DFT results

[r²SCAN+rVV10] ZnMn2Te4 (space group Fd-3m): bulk modulus = 54 GPa
[r2SCAN meta-GGA] Nd3Pd5Sn5 (space group C2/m), (313) surface: E_surf = 1.0 J/m²
[r2SCAN meta-GGA] Be4Si2O7(OH)2 (space group Cmc21): Pugh's ratio B/G = 0.95, vl = 8.32 km/s, shear sound velocity = 5.50 km/s, mean sound speed = 6.02 km/s, Debye temperature (ΘD) = 865 K, minimum phonon thermal conductivity = 2.5 W/m-K
[r2SCAN meta-GGA] Rh3PtZn4 (space group P4/mmm): width of the hyperbolic region = 0.00 eV, mean imaginary part of the interband dielectric function from 800 to 2500 nm = 22
[HSE06+SOC] stephanite (Ag5SbS4), n-type carriers: absolute Seebeck coefficient S(T = 300 K) at doping level N = 1e+18 cm⁻³ = -331 uV/K, absolute Seebeck coefficient S(T = 300 K) at doping level N = 1e+19 cm⁻³ = -154 uV/K, absolute Seebeck coefficient S(T = 300 K) at doping level N = 1e+20 cm⁻³ = -67 uV/K
[r2SCAN meta-GGA] HfTi4Rh5 (space group P4/mmm): plasma energy ħω_p = 4.24 eV, root-mean-square Fermi velocity = 3.11 ×10⁵ m/s, resistivity–mean free path product (ρλ) = 9.22 ×10⁻¹⁶ Ω m², minimum plasma frequency = 2.72 eV, Drude plasma energy (maximum over directions) = 4.83 eV, best-axis ρλ = 7.22 ×10⁻¹⁶ Ω m²
[r2SCAN meta-GGA] AuIn2GaO5 (space group R3m): crystal density = 8.22 g/cm³, formation energy with respect to competing phases = 19 meV per atom, atomisation energy per atom = 4.41 eV per atom
[r²SCAN+U+rVV10] Tl3SrMn2Cl9 (space group P-3m1): in-plane (ab) hole effective mass = 5.6 m₀